Calculated properties

orthorhombic sodium lead indium chloride Na2PbInCl5 (Cmc2_1) by r2SCAN+rVV10 => theoretical least direct gap 2.64 eV, theoretical band gap with spin-orbit coupling 2.59 eV
tetragonal intermetallic TiNiPt6 (P4/mmm) by DFT (r2SCAN) => volume 14.7 Å³/atom
orthorhombic SnGe5C2 (Pmm2) by DFT (r2SCAN) => volume 18.2 Å³/atom
Hf2CoRhBi2 (Pm) by DFT (r2SCAN) => energy of formation -0.52 eV/atom
monoclinic Eu2O2(SO4) (C2/c) by DFT (r2SCAN) => interband ε2 (3 eV) 0.27, interband ε2 (5 eV) 0.05
trigonal barium magnesium phosphide BaMg2P2 (P-3m1) by PBEsol, with HSE06's band energies => acoustic phonons' share of the electrons' resistance, to the nearest 5% 10 %, momentum relaxation time of electrons 19 fs, electron mobility from full matrix elements, along the best axis 100 cm²/(V s), size of the Seebeck coefficient with 10¹⁸ electrons per cm³, by that model 480 μV/K, electrons' density-of-states mass on HSE06's bands 1.22 mₑ, acoustic phonons' share of the holes' resistance, to the nearest 5% 10 %
monoclinic thallium promethium erbium telluride Tl3Pm2ErTe6 (C2/m) by r2SCAN+rVV10 (remark: 4f levels left out) => energy above hull 2 meV/atom, density 7.30 g/cm³, formation energy with spin-orbit coupling -1.202 eV/atom
orthorhombic KBe2AsH2 (Cmcm) by DFT (r2SCAN) => field gradient Vzz (K) 0.48 ×10²¹ V/m², field gradient's asymmetry (K) 0.53, quadrupole coupling size (K) 0.703 MHz, highest NQR line (K) 0.367 MHz, field gradient Vzz (Be) -0.196 ×10²¹ V/m², field gradient's asymmetry (Be) 0.28
orthorhombic barium iron nitride BaFeN2 (Cmce), (010)-oriented surface, outermost layer Fe, subsurface 2 N by DFT (r2SCAN) => surface energy 0.77 J/m2
tetragonal intermetallic HfPt2Cu (I4/mmm) by DFT (r2SCAN) => permittivity at 633 nm (ε1) 7.8, permittivity at 633 nm (ε2) 22
monoclinic Sn2(PO4)2(SO4) (Cc) by DFT (r2SCAN) => nearest neighbours (S–O) 1.46 Å, nearest neighbours (P–O) 1.51 Å, nearest neighbours (Sn–O) 1.97 Å
Ba2PdCuSn4 (Amm2) by DFT (r2SCAN) => absorption of a small sphere in water (400 to 700 nm) 20 μm²/μm³, absorption of a small sphere in water (700 to 1350 nm) 8.3 μm²/μm³
orthorhombic calcium copper oxide CaCu2O3 (Cmmm) by DFT (r2SCAN) => highest mode slope 4.1 cm-1/GPa, highest mode Gruneisen parameter 0.64, least Gruneisen parameter of modes from 50 cm-1 -0.8, bulk modulus 99 GPa
BeZnSn2As4 (I-4), Zn vacancy, in the growth that favours it most by r2SCAN with HSE06 band edges (remark: further charges may be stable) => formation energy with Fermi level at valence band top (charge +2) 1.63 eV, formation energy with Fermi level at valence band top (charge +1) 1.66 eV, formation energy with Fermi level at valence band top (charge 0) 1.93 eV, formation energy with Fermi level at valence band top (charge -1) 2.29 eV, formation energy with Fermi level at valence band top (charge -2) 2.51 eV
AgIn(SeO4)2 (C2/m) by r2SCAN+SOC (remark: The undoped crystal's own electrons and holes change the coefficient by 10 μV/K or more up to 10¹⁸ per cm³ at 900 K, and the second set's often at heavier doping and lower temperature too. Those values hang on the gap, and on giving electrons and holes the same relaxation time. r2SCAN usually makes a gap too narrow. HSE06 gives these bands a gap of 2.76 eV; The holes are so heavy that they may hop rather than move in bands, which the calculation assumes) => undoped conductivity over relaxation time (best conducting, 900 K) 0.0028 ×10¹⁸ per Ω m s, undoped conductivity over relaxation time (second, 900 K) 0.0021 ×10¹⁸ per Ω m s, undoped conductivity over relaxation time (third, 900 K) 0.0018 ×10¹⁸ per Ω m s
hexagonal intermetallic BaAu4Zn6 (P-6m2) by DFT (r2SCAN) => theoretical band gap 0.00 eV
L12 TiRh3, substitutional Au impurity at the Rh site (AuRh), site fraction 1/24 by DFT-PBEsol => density of states within about 0.4 eV of the Fermi level 0.845 states/eV per atom
β-U3O8 by r2SCAN+rVV10 => energy of formation -3.44 eV/atom; vs lab value: U3O8 (α, Amm2): formation enthalpy = -3.367 eV/atom (298 K, combustion calorimetry)
triclinic C17H15BF2N2O2 (P-1) by r2SCAN+rVV10 => mean Bader charge (C) 0.15 e, mean Bader charge (H) 0.07 e, mean Bader charge (B) 2.44 e, mean Bader charge (O) -1.26 e, mean Bader charge (N) -0.95 e, mean Bader charge (F) -0.86 e
LaRhO3 (100) grown on Si (110) by r2SCAN+rVV10 => work of separation 3.39 J/m², shortest distance across 1.67 Å, interface dipole -1.07 eV
tetragonal intermetallic PtAgCu6 (P4/mmm), neutral Ag vacancy (VAg), relative to the pure elements, supercell of 32 atoms by DFT-PBEsol => defect formation energy 1.52 eV
tetragonal potassium lanthanum niobium oxide KLaNb2O6 (I-42m) by DFT (LDA) => density of states within about 0.2 eV of the Fermi level 0.267 states/eV per atom
orthorhombic intermetallic Y3RhPd2 (Cmmm) by DFT (r2SCAN) => elastic constant (C11) 147 GPa, elastic constant (C12) 84.4 GPa, elastic constant (C13) 75.2 GPa, elastic constant (C22) 149 GPa, elastic constant (C23) 74.8 GPa, elastic constant (C33) 156 GPa
tetragonal intermetallic YCu2AlGa (I4mm) by SevenNet-l3i5 (machine-learned potential) => bulk modulus 85 GPa
cubic cadmium beryllium selenide Cd3BeSe4 (P-43m) by r2SCAN+rVV10 => net moment 0.00 μB/atom
tetragonal magnesium indium tin arsenide MgIn2SnAs4 (I-42m) by r2SCAN+SOC (remark: The undoped crystal's own electrons and holes change the coefficient by 10 μV/K or more up to 10¹⁸ per cm³ at 600 K and up to 10¹⁹ at 900 K, and the second set's often at heavier doping and lower temperature too. Those values hang on the gap, and on giving electrons and holes the same relaxation time. r2SCAN usually makes a gap too narrow. HSE06 gives these bands a gap of 0.85 eV) => undoped conductivity over relaxation time (a, 300 K) 2e-05 ×10¹⁸ per Ω m s, undoped conductivity over relaxation time (a, 600 K) 0.014 ×10¹⁸ per Ω m s, undoped conductivity over relaxation time (a, 900 K) 0.16 ×10¹⁸ per Ω m s, undoped conductivity over relaxation time (c, 300 K) 1.9e-05 ×10¹⁸ per Ω m s, undoped conductivity over relaxation time (c, 600 K) 0.014 ×10¹⁸ per Ω m s, undoped conductivity over relaxation time (c, 900 K) 0.15 ×10¹⁸ per Ω m s
orthorhombic rhodium silicide Rh3Si (Pmma) by DFT (r2SCAN) => volume 13.4 Å³/atom
tetragonal intermetallic Hf4RhIr3 (I4/mmm) by DFT (r2SCAN) => energy of formation -0.95 eV/atom
rhombohedral SrGeF (R-3m) by DFT (LDA) => hole mass (harmonic mean over directions) 0.760 m_e, shear modulus (Hill average) 40.28 GPa, Young's modulus (Hill average) 101.1 GPa, Poisson's ratio (Hill average) 0.255, longitudinal speed of sound in a polycrystal 4.940 km/s
MnNiRh3 (Pnma) by DFT (r2SCAN) => field gradient Vzz (Mn) -0.31 ×10²¹ V/m², field gradient's asymmetry (Mn) 0.15, quadrupole coupling size (Mn) 2.46 MHz, highest NQR line (Mn) 0.736 MHz, field gradient Vzz (Ni) 0.96 ×10²¹ V/m², field gradient's asymmetry (Ni) 0.54
Mg3ZnTe4 (P-43m), Zn on Te's site by DD-RSH-CAM (remark: further charges may be stable) => transition level above valence band (+2/+1) 1.79 eV, transition level below conduction band (+2/+1) 1.68 eV, transition level above valence band (+1/0) 1.91 eV, transition level below conduction band (+1/0) 1.56 eV, transition level above valence band (0/-1) 2.72 eV, transition level below conduction band (0/-1) 0.75 eV
tetragonal gold chloride AuCl (I4_1/amd) by r2SCAN+rVV10 => energy above hull 9 meV/atom, cohesive energy 2.87 eV/atom, density 7.95 g/cm³, formation energy with spin-orbit coupling -0.280 eV/atom; vs lab value: cohesive energy = 129.2 kcal/mol, or 2.801 eV per atom (298 K), density = 7.6 g/cm³, formation enthalpy = -34.7 kJ/mol, or -0.18 eV/atom (298.15 K)